DFT results

- HfO2/largely disordered MgV interface: r2SCAN (remark: a learned potential made the glass; this method failed its lab check) effective work function 3.406 eV
- Sr3Co on amorphous HfSiO4: r2SCAN (remark: a learned potential made the glass; this method failed a lab check: effective work function on HfO₂) effective work function 3.56 eV
- HfO2/Cr3Sn interface: r2SCAN (remark: a learned potential made the glass; this method failed a lab check: effective work function on HfO₂) effective work function 4.347 eV
- crystalline Hf3YC4 on amorphous ZrO2 with 7 O/nm² between them: r2SCAN (remark: a learned potential made the glass; this method failed its lab check) effective work function 3.994 eV
- ZrO2/crystalline HfTiN2 interface: r2SCAN (remark: a learned potential made the glass; this method failed its lab check) effective work function 3.501 eV
- Al2O3/FeMg interface: r2SCAN (remark: a learned potential made the glass; this method failed a lab check: effective work function on HfO₂) effective work function 3.559 eV
- Al2O3/crystalline HfTaN2 interface: r2SCAN (remark: a learned potential made the glass; this method failed its lab check) effective work function 4.569 eV
- HfSiO4/Pb3Ru interface: r2SCAN (remark: a learned potential made the glass; this method failed a lab check: effective work function on HfO₂) effective work function 4.23 eV
- HfO2/Be3Co interface: r2SCAN (remark: a learned potential made the glass; this method failed a lab check: effective work function on HfO₂) effective work function 3.569 eV
- HfO2/Zn3Lu interface: r2SCAN (remark: a learned potential made the glass; this method failed a lab check: effective work function on HfO₂) effective work function 3.442 eV
- HfO2/TaTl interface: r2SCAN (remark: a learned potential made the glass; this method failed a lab check: effective work function on HfO₂) effective work function 3.98 eV
- SiO2/FeNi interface: r2SCAN (remark: a learned potential made the glass) effective work function 4.358 eV, work function of the parted electrode 4.372 eV, unrelaxed work of separation 1.113 J/m²
- Al2O3/crystalline Nb3Ti interface, with 7 interfacial O atoms per nm²: r2SCAN (remark: a learned potential made the glass; this method failed its lab check) effective work function 4.247 eV
- Al2O3/TaSi3 interface: r2SCAN (remark: a learned potential made the glass; this method failed a lab check: effective work function on HfO₂) effective work function 4.147 eV
- ReRh on amorphous SiO2: r2SCAN (remark: a learned potential made the glass) effective work function 4.347 eV, work function of the parted electrode 4.516 eV, unrelaxed work of separation 0.697 J/m²
- ZrO2/crystalline Hf3TiC4 interface, with 2 interfacial O atoms per nm²: r2SCAN (remark: a learned potential made the glass; this method failed its lab check) effective work function 3.364 eV